At the r²SCAN level, Ti4VMn5 (P4/mmm, no. 123) shows a unit cell volume of 137.0 Å³, a number of formula units Z of 1 and a volume per atom of 13.70 Å³. According to LDA, Ta4Au (I4/m, no. 87) has a unit cell volume of 170.3 Å³, a number of formula units Z of 2 and a volume per atom of 17.03 Å³. At the HSE06+D3 level, LiCdAl3As4 (P63mc, no. 186) shows a unit cell volume (Z = 2) of 380.3 Å³. At the HSE level, Nb2Ti3V4 (P-3m1, no. 164) shows a unit cell volume of 139.8 Å³, a number of atoms in the cell of 9 and a volume per atom of 15.54 Å³. At the HSE level, NbSi4C2Ge3 (Imm2) shows a unit cell volume of 327.3 Å³ and a number of atoms in the cell of 20. At the r²SCAN level, Pd8Sn16H (Immm, no. 71) shows a unit cell volume (50 atoms) of 1102 Å³. At the BLYP level, NiAs-type NiS shows a unit cell volume of 57.56 Å³ and a number of formula units Z of 2. According to r2SCAN+rVV10, Cu2CdSnTe3S (Cm, no. 8) has a unit cell volume (16 atoms) of 437.4 Å³. At the PET-OMat-S (machine-learned potential) level, CoNiCuAl2 (P3m1, no. 156) shows a unit cell volume (5 atoms) of 66.50 Å³. At the r²SCAN level, PbCd2O4 (Pbam, no. 55) shows a unit cell volume (14 atoms) of 187.9 Å³ and a volume per atom of 13.42 Å³. According to SevenNet-l3i5 (machine-learned potential), Ta2Cl (C2/m, no. 12) has a unit cell volume (Z = 2) of 110.7 Å³ and a volume per atom of 18.46 Å³. At the GGA-PBEsol level, Sr2OS (R-3m) shows a unit cell volume (hexagonal axes, Z = 3) of 256.9 Å³. According to HSE, ZrAgSn (F-43m, no. 216) has a unit cell volume of 271.4 Å³ and a number of formula units Z of 4. According to HSE, ordered Mg2Ta0.5Nb0.5N3 (C2, no. 5) has a unit cell volume of 247.4 Å³ and a number of atoms in the cell of 24. According to r²SCAN, SmDy2ErN4 (P2/m, no. 10) has a unit cell volume (Z = 1) of 118.6 Å³. According to PET-OMat-S (machine-learned potential), ScFeO3 (R3c, no. 161) has a unit cell volume (hexagonal axes, Z = 6) of 337.1 Å³. According to r²SCAN, Y3LiNiCuAl3 (P-6, no. 174) has a unit cell volume (Z = 1) of 175.6 Å³. At the r²SCAN level, Ti3Ru4Ga (Pmmm, no. 47) shows a unit cell volume of 113.2 Å³ and a number of formula units Z of 1. According to r²SCAN, AuSn2 (Pa-3, no. 205) has a unit cell volume (12 atoms) of 301.7 Å³. At the HSE level, Cd6SeTe5 (Pmm2, no. 25) shows a unit cell volume (Z = 1) of 410.5 Å³ and a volume per atom of 34.21 Å³. At the GGA-PBE level, Th3Ga (Cmcm, no. 63) shows a unit cell volume (Z = 4) of 473.4 Å³. According to r2SCAN+U, NaNpI6 (R-3, no. 148) has a unit cell volume (hexagonal axes) of 1043 Å³, a number of atoms in the cell of 24 and a volume per atom of 43.45 Å³. At the r2SCAN+rVV10 level, HgNO3 (P-1) shows a unit cell volume (Z = 2) of 152.7 Å³. According to r²SCAN, Ta3Nb3Sn2 (R32) has a unit cell volume (hexagonal axes) of 446.4 Å³, a number of formula units Z of 3 and a volume per atom of 18.60 Å³.